Computed values

Task: estimate the DD-r2SCANH with spin-orbit coupling result for Ca3PbSe4 (R-3m).
Answer: DD-r²SCANH E_g(min. direct) − E_g(fundamental) 0.00 eV

Task: estimate the r2SCAN result for Ru4VZr3 (P4/mmm).
Answer: mean-field ordering temperature 176 K, spin wave (SW) bandwidth W_SW 98 meV and maximum magnon velocity v_max 43 km/s

Q: What does HSE06 give for neutral antisite Ga on the Al sublattice (Ga_Al) in AlAs4GaIn2 (I-42m) (40-atom supercell, elemental reference states) (remark: doubtful: it includes the strain energy of another functional's geometry)?
A: The defect formation enthalpy ΔH_f is 0.35 eV.

Q: What does r2SCAN give for Heusler LiAg2In (Fm-3m)?
A: The average interband dielectric loss factor ε″ over the 800–2500 nm band is 13.